First-principles data

CuInBr4 (I-4, No. 82); PBE; volume of the unit cell (12 atoms): 440.3 Å³
Pt10InPb (Pmmm, No. 47); HSE06; cell volume (12 atoms): 192.8 Å³
Hf2OsPdP2 (P-4m2, No. 115); r2SCAN; unit cell volume: 106.9 Å³; number of atoms in the cell: 6
TaNb3 (Pm-3n, No. 223); TPSS; unit cell volume: 148.4 Å³; number of formula units Z: 2
HgThN (P2_1/m, No. 11); r2SCAN; cell volume V: 133.5 Å³; number of formula units Z: 2
Pt5In (P2/m, No. 10); PET-OMat-S (machine-learned potential); conventional cell volume (6 atoms): 97.51 Å³; volume per atom: 16.25 Å³
Pb2Sn2S3Se (P4mm, No. 99); r2SCAN; cell volume: 213.7 Å³; number of atoms in the cell: 8
Ni4P2O9 (Pnma, No. 62); PBEsol (remark: doubtful); unit-cell volume (Z = 4): 662.3 Å³
Ba3Ca3Sr2Ta4O18 (P-6); MACE-MPA-0 (machine-learned potential); cell volume V (30 atoms): 487.1 Å³
Ga2TiO5 (Cmcm, No. 63); PBEsol; cell volume: 356.5 Å³; number of formula units Z: 4; volume per atom: 11.14 Å³
In2V2O7 (C2/m); r2SCAN; volume of the unit cell: 292.8 Å³; number of atoms in the cell: 22; volume per atom: 13.31 Å³
PbCd5Se4Te2 (P3m1); r2SCAN; unit cell volume (Z = 1): 392.2 Å³; volume per atom: 32.69 Å³
KFeF3 (P4/mmm, No. 123); PBEsol; unit cell volume: 68.58 Å³; number of atoms in the cell: 5
Ca5Cu2S4 (R-3m, No. 166); r2SCAN; unit cell volume (hexagonal axes): 735.2 Å³; number of atoms in the cell: 33
Sn2BiSb3Te8 (Pm, No. 6); rev-vdW-DF2; conventional cell volume (Z = 1): 462.7 Å³
Zn2NCl (Pna2_1, No. 33); r2SCAN+rVV10; cell volume V (Z = 4): 262.1 Å³